Computed values

hexagonal Ni3InSn2 (P6/mmm), biaxially strained by -3% in the (0001) plane by vdW-DF-cx → mean density of states in a window of roughly ±0.2 eV centred on E_F 0.413 states/eV per atom, E_strained − E_unstrained 25.19 meV per atom, avg. in-plane stress (+ = tension) -8.484 GPa
CaPt2Al (Pmmn) by r2SCAN → Ca 3d projected DOS at the Fermi level (states/eV per Ca atom) 0.15, Pt 5d projected DOS at the Fermi level (states/eV per Pt atom) 0.15, Al 3p projected DOS at the Fermi level (states/eV per Al atom) 0.36
cubic Sr2Ir2O7 (Fd-3m) by r2SCAN → EFG tensor eigenvalue V_zz for Sr -19.6 ×10²¹ V/m², asymmetry parameter η of the Sr EFG tensor 0.00, modulus of the strontium nuclear quadrupole coupling e²Qq/h 145 MHz, max. NQR freq. (Sr) 24.1 MHz
tetragonal Cs2KMg2F7 (I4/mmm) by r2SCAN → ΔE_hull 8 meV per atom, energy of cohesion 4.41 eV per atom, density 4.22 g/cm3